DFT results

Calculations on Ba₃Ag₉Zn₂ (space group Immm, no. 71) with r2SCAN meta-GGA yield an energy above hull of 50 meV/atom, a cohesive energy of 2.67 eV/atom, a states at Fermi level of 0.35 per eV per atom, an unenhanced Sommerfeld coefficient of 11.6 mJ/(mol K²) and a density of 7.30 g/cm³.
With r2SCAN meta-GGA, we obtain for Ti₅Ge₃O (space group P6₃/mcm, no. 193) an energy above hull of 0.0 meV/atom, a cohesive energy of 5.47 eV/atom, a states at Fermi level of 0.53 per eV per atom, an unenhanced Sommerfeld coefficient of 11.16 mJ/(mol K²) and a density of 6.19 g/cm³.
Calculations on Ru₅AuGa₆ (space group Immm, no. 71) with r2SCAN meta-GGA yield an energy above hull of 0.0 meV/atom, a cohesive energy of 4.66 eV/atom, a states at Fermi level of 0.28 per eV per atom, an unenhanced Sommerfeld coefficient of 7.9 mJ/(mol K²), a density of 11.22 g/cm³ and a formation energy with spin-orbit coupling of -0.335 eV/atom.
With r2SCAN meta-GGA, we obtain for Sc₂ZrAl₅ (space group I4/mmm, no. 139) an energy above hull of 54 meV/atom, a cohesive energy of 4.46 eV/atom, a states at Fermi level of 0.37 per eV per atom, an unenhanced Sommerfeld coefficient of 7.04 mJ/(mol K²) and a density of 3.62 g/cm³.
Calculations on Ta₃Nb₂Mo₂ (space group R3̄m, no. 166) with r2SCAN meta-GGA yield an energy above hull of 36 meV/atom, a cohesive energy of 6.95 eV/atom, a states at Fermi level of 0.97 per eV per atom, an unenhanced Sommerfeld coefficient of 15.96 mJ/(mol K²), a density of 12.65 g/cm³ and a formation energy with spin-orbit coupling of -0.093 eV/atom.
Calculations on VMnFeGe (space group F4̄3m, no. 216) with r2SCAN meta-GGA yield an energy above hull of 99 meV/atom, a cohesive energy of 4.25 eV/atom, a states at Fermi level of 0.07 per eV per atom, an unenhanced Sommerfeld coefficient of 0.64 mJ/(mol K²) and a density of 8.52 g/cm³.
With r2SCAN+rVV10, we obtain for Cs₃Ce₃SnSe₈ (space group R3̄m, no. 166) an energy above hull of 51 meV/atom, a cohesive energy of 4.37 eV/atom, a states at Fermi level of 0.91 per eV per atom, an unenhanced Sommerfeld coefficient of 32.2 mJ/(mol K²), a density of 4.88 g/cm³ and a formation energy with spin-orbit coupling of -1.671 eV/atom.
Calculations on Ga₆Ge₅ (space group R3̄c, no. 167) with r2SCAN meta-GGA yield an energy above hull of 70 meV/atom, a cohesive energy of 3.24 eV/atom, a states at Fermi level of 0.003 per eV per atom, an unenhanced Sommerfeld coefficient of 0.08 mJ/(mol K²) and a density of 5.87 g/cm³.